Simulation summary

- rhombohedral calcium manganese oxide Ca₂MnO₃ in R3m: DFT-r2SCAN net magnetic moment 0.00 μB/formula unit
- orthorhombic BaPtZn₂ intermetallic in Cmcm: DFT-r2SCAN total magnetic moment 0.00 μB/formula unit
- Mo3Ge2Si4 in Immm: DFT-r2SCAN net moment per formula unit 0.00 μB
- monoclinic Mg₁₀GdY intermetallic in C2/m: DFT (LDA) (remark: another spin order may be lower) magnetic moment per formula unit 7.38 μB
- orthorhombic CrGe₂Se₃ in Immm: DFT-PBEsol (remark: another spin order may be lower) total magnetic moment 4.00 μB/formula unit
- cubic rubidium osmium oxide RbOs₂O₆ in Fd-3m: r2SCAN+D3 (remark: in its own antiferromagnetic order) net magnetic moment 0.00 μB/formula unit
- monoclinic sodium manganese molybdenum nitride NaMnMoN₃ in Cc: DFT-r2SCAN total spin moment per formula unit 0.00 μB
- Ba2UNiO6 in Fm-3m: Hartree-Fock magnetic moment 2.0 μB/formula unit